{"compound": "intermetallic ZrRuPtZn", "space_group": "F-43m, No. 216", "method": "DFT (r2SCAN)", "absorption of a small sphere in water (400 to 700 nm) [μm²/μm³]": 11, "absorption of a small sphere in water (700 to 1350 nm) [μm²/μm³]": 4.3}
{"compound": "intermetallic YbCu4Cd", "space_group": "F-43m, No. 216", "method": "DFT (r2SCAN)", "absorption of a small sphere in water (400 to 700 nm) [μm²/μm³]": 22, "absorption of a small sphere in water (700 to 1350 nm) [μm²/μm³]": 6.3}
{"compound": "LiAu5", "space_group": "Cmmm", "method": "DFT (r2SCAN)", "absorption of a small sphere in water (400 to 700 nm) [μm²/μm³]": 29, "absorption of a small sphere in water (700 to 1350 nm) [μm²/μm³]": 2.4}
{"compound": "intermetallic VNiRuPt", "space_group": "Pmmm, No. 47", "method": "DFT (r2SCAN)", "absorption of a small sphere in water (400 to 700 nm) [μm²/μm³]": 6.8, "absorption of a small sphere in water (700 to 1350 nm) [μm²/μm³]": 2.5}
{"compound": "intermetallic Sc2ZrRu", "space_group": "Imm2, No. 44", "method": "DFT (r2SCAN)", "absorption of a small sphere in water (400 to 700 nm) [μm²/μm³]": 14, "absorption of a small sphere in water (700 to 1350 nm) [μm²/μm³]": 5.4}
{"compound": "intermetallic Li3Ba2MgBi4", "space_group": "P-4m2, No. 115", "method": "r2SCAN+rVV10", "absorption of a small sphere in water (400 to 700 nm) [μm²/μm³]": 8.4, "absorption of a small sphere in water (700 to 1350 nm) [μm²/μm³]": 14}
{"compound": "LaYMg2", "space_group": "P4/mmm", "method": "DFT (r2SCAN)", "absorption of a small sphere in water (400 to 700 nm) [μm²/μm³]": 19, "absorption of a small sphere in water (700 to 1350 nm) [μm²/μm³]": 5.2}
{"compound": "Hf3Ni", "space_group": "Cmcm", "method": "DFT (r2SCAN)", "absorption of a small sphere in water (400 to 700 nm) [μm²/μm³]": 14, "absorption of a small sphere in water (700 to 1350 nm) [μm²/μm³]": 4.3}
{"compound": "La2PtTe (lanthanum platinum telluride)", "space_group": "R3m, No. 160", "method": "r2SCAN+rVV10", "absorption of a small sphere in water (400 to 700 nm) [μm²/μm³]": 10, "absorption of a small sphere in water (700 to 1350 nm) [μm²/μm³]": 12}
{"compound": "BaSrCaFeO6", "space_group": "F-43m, No. 216", "method": "r2SCAN+U", "absorption of a small sphere in water (400 to 700 nm) [μm²/μm³]": 8.6, "absorption of a small sphere in water (700 to 1350 nm) [μm²/μm³]": 3.2}
{"compound": "intermetallic SrMgPdZn", "space_group": "R3m, No. 160", "method": "DFT (r2SCAN)", "absorption of a small sphere in water (400 to 700 nm) [μm²/μm³]": 42, "absorption of a small sphere in water (700 to 1350 nm) [μm²/μm³]": 5.8}
{"compound": "intermetallic Y3Pd12In", "space_group": "P4/mmm, No. 123", "method": "DFT (r2SCAN)", "absorption of a small sphere in water (400 to 700 nm) [μm²/μm³]": 11, "absorption of a small sphere in water (700 to 1350 nm) [μm²/μm³]": 6.4}
{"compound": "intermetallic CaLaMgZn", "space_group": "F-43m, No. 216", "method": "DFT (r2SCAN)", "absorption of a small sphere in water (400 to 700 nm) [μm²/μm³]": 28, "absorption of a small sphere in water (700 to 1350 nm) [μm²/μm³]": 7.1}
{"compound": "Nb4GaC2 (niobium gallium carbide)", "space_group": "Cmcm, No. 63", "method": "DFT (r2SCAN)", "absorption of a small sphere in water (400 to 700 nm) [μm²/μm³]": 13, "absorption of a small sphere in water (700 to 1350 nm) [μm²/μm³]": 4.5}
{"compound": "intermetallic TmZn2", "space_group": "Imma, No. 74", "method": "DFT (r2SCAN)", "absorption of a small sphere in water (400 to 700 nm) [μm²/μm³]": 25, "absorption of a small sphere in water (700 to 1350 nm) [μm²/μm³]": 5.1}
{"compound": "intermetallic Sc2AgZn16", "space_group": "R3m, No. 160", "method": "DFT (r2SCAN)", "absorption of a small sphere in water (400 to 700 nm) [μm²/μm³]": 10, "absorption of a small sphere in water (700 to 1350 nm) [μm²/μm³]": 5.2}